DFT results

Li$_{2}$Ta$_{4}$O$_{11}$ in R$\bar{3}$c; Meep, on r2SCAN with the gap of HSE06; efficiency of a flat lens's zone at 532 nm: 33.9 %
La$_{2}$Ir$_{3}$Sn in R$\bar{3}$m; r2SCAN meta-GGA; field gradient Vzz (La): 6.14 ×10²¹ V/m²; field gradient's asymmetry (La): 0.00; quadrupole coupling size (La): 30.6 MHz; highest NQR line (La): 6.56 MHz; field gradient Vzz (Sn): -4.22 ×10²¹ V/m²; field gradient's asymmetry (Sn): 0.00
TlAg$_{4}$Se$_{3}$ in P4/mmm; r2SCAN+rVV10; density: 7.88 g/cm³; energy above competing phases: 37 meV/atom; cohesive energy: 3.04 eV/atom; states at Fermi level: 0.44 per eV per atom
La$_{3}$Ga$_{4}$Ge$_{4}$ in P2/m; r2SCAN meta-GGA; absorption of a small sphere in water (400 to 700 nm): 11 μm²/μm³; absorption of a small sphere in water (700 to 1350 nm): 4.5 μm²/μm³
Au$_{8}$Zn$_{3}$Al$_{2}$ in Cmmm; r2SCAN meta-GGA; mean Bader charge (Au): -0.73 e; mean Bader charge (Zn): 0.62 e; mean Bader charge (Al): 1.97 e
Bi2CdZrO6 in R3; r2SCAN shifted to the HSE06 gap; onset of direct absorption at 1 per μm: 4.33 eV; calculated onset above band gap: 0.19 eV; onset of direct absorption at 10 per μm: 4.35 eV; direct absorption at 589 nm: 0.00 per μm; efficiency of an ideal solar cell 0.5 μm thick by direct absorption: 0.0 %
La$_{2}$Au$_{4}$GeSi$_{3}$ in P$\bar{4}$m2; r2SCAN meta-GGA; electrons per atom (filled shells, La 5d): 2.2; band centre from the Fermi level (filled shells, La 5d): -2.85 eV; electrons per atom (filled shells, La 4f): 0.2; band centre from the Fermi level (filled shells, La 4f): -2.03 eV; electrons per atom (filled shells, Au 5d): 9.5; band centre from the Fermi level (filled shells, Au 5d): -5.65 eV
RbLiSO$_{4}$ in P2$_{1}$/c; HSE06 hybrid DFT; calculated band gap: 7.2 eV
Nb$_{5}$CrRu$_{10}$B$_{4}$ in P4/m; r2SCAN meta-GGA; field gradient Vzz (Cr): 0.72 ×10²¹ V/m²; field gradient's asymmetry (Cr): 0.00; quadrupole coupling size (Cr): 2.61 MHz; highest NQR line (Cr): 1.31 MHz; field gradient Vzz (B): 0.12 ×10²¹ V/m²; field gradient's asymmetry (B): 0.93
TlHoS$_{2}$ in R$\bar{3}$m; HSE06 hybrid DFT (remark: 4f levels left out); calculated band gap: 2.0 eV
inverse Heusler Fe$_{2}$RhSi; r2SCAN meta-GGA; states at the Fermi level: 0.37 per eV per atom
KLaTe$_{2}$ in R$\bar{3}$m; r2SCAN+rVV10; calculated least direct gap: 2.42 eV
Pb$_{8}$O$_{3}$(B$_{2}$O$_{5}$)(BO$_{3}$)$_{2}$ in Aea2; HSE06 hybrid DFT; calculated band gap: 3.6 eV
KHgBr3 in Pm-3m, on the lattice of TlHgBr3; r2SCAN meta-GGA; density of states within about 0.2 eV of the Fermi level: 0.145 states/eV per atom
C$_{4}$H$_{12}$CuN$_{10}$O$_{8}$ in P2$_{1}$/c; r2SCAN+rVV10; electron density of states mass: 8.3 m_e; effective density of conduction states at 300 K: 6e+20 per cm³; distance to the next conduction band of its spin: 0.00 eV; distance to the conduction bottom of the other spin: 0.01 eV; hole mass: 15 m_e; hole density of states mass: 9.0 m_e
YbNi2P2 in Fmmm; GAM (remark: 4f levels left out); calculated band gap: 0.0 eV